Crystal & Space group & System & Functional & Remark & Electronic specific heat coefficient [mJ/(mol K²)] \\
\hline
Ga2ZnNi9 & P4/mmm & - & PBEsol+DMFT & - & 81.23 \\
PdCo & P4/nmm & - & PBEsol+DMFT & - & 63.08 \\
GaCo2Ge & Fm-3m & uniaxial [111] strain of +1.5% & PBEsol+DMFT & - & 26.736 \\
GaRh2Mg & Fm-3m & - & PBEsol+DMFT & - & 3.016 \\
AlZnCo2Rh2Ti2 & P4mm & - & PBEsol+DMFT & - & 15.576 \\
Al2CuCo2 & Fmmm & - & PBEsol+DMFT & - & 26.255 \\
RuRbS2 & C2/c & at p = 6 GPa & PBEsol+DMFT & - & 5.392 \\
PdRhBaSb2 & P4/nmm & (100) face, 4.7 Å thick layer & PBEsol+DMFT & - & 7.070 \\
NiCo2Te6 & P-31m & isolated sheet, 1L & PBEsol+DMFT & - & 12.636 \\
CoFe3Mn & Imm2 & - & PBEsol+DMFT & - & 38.130 \\
RhIrFe2Al4 & P4/mmm & - & PBEsol+DMFT & - & 19.424 \\
VZrSnTe6 & Cm & - & PBEsol+DMFT & - & 28.386 \\
Ir & - & film, in (0001) orientation,, t ≈ 13 Å, outermost Ir atoms replaced with Ru & PBEsol+DMFT & - & 2.915 \\
RhY2 & Fm-3m & - & PBEsol+DMFT & - & 7.362 \\
ordered Hf0.5Ti0.5Ge2 & Amm2 & - & PBEsol+DMFT & - & 2.772 \\
Hf2Ir2Co2ZnIn & P-4m2 & - & PBEsol+DMFT & - & 34.184 \\
Ni2PdB & Cmcm & - & PBEsol+DMFT & - & 7.332 \\
Co5Ru2 & R-3m & - & PBEsol+DMFT & - & 87.85 \\
NiIrFeV & Pmmm & -0.5% biaxial strain parallel to (001) & PBEsol+DMFT & - & 15.036 \\
NiCaO3 & Pm-3m & - & PBEsol+DMFT & - & 1.620 \\
Ta2Mo & C2/m & (100) surface, 4.0 Å film & PBEsol+DMFT & - & 11.289 \\
PtCoSe4 & P2/m & - & PBEsol+DMFT & - & 4.284 \\
AlPtFeHf & F-43m & (110) face, 6.6 Å thick layer & PBEsol+DMFT & - & 43.12 \\
D0a Ni3Ta & - & +2% axial strain along [100] at fixed cross-section & PBEsol+DMFT & - & 6.800 \\
Ni3Au4 & I4/mmm & +2.4% uniaxial strain along [100], other dimensions held & PBEsol+DMFT & - & 37.828 \\
PbMoHf2 & P4/mmm & - & PBEsol+DMFT & - & 4.420 \\
Pt8NiPd & P4/m & +0.8% biaxial strain in the (001) plane & PBEsol+DMFT & - & 47.04 \\
WCo & Pm-3m & - & PBEsol+DMFT & not the ground state & 17.410 \\
Hf8Cr & I4/mmm & - & PBEsol+DMFT & - & 39.447 \\
PdPtBi2O8 & P2/m & -1% biaxial strain in the (100) plane & PBEsol+DMFT & doubtful: the cells may differ in a second way, such as a distortion that only some of them made, so their differences needn't come from the stated change & 10.06 \\
HfTi2C & P63/mmc & - & PBEsol+DMFT & - & 6.536 \\
Hg3RhHf2 & P4mm & - & PBEsol+DMFT & - & 8.460 \\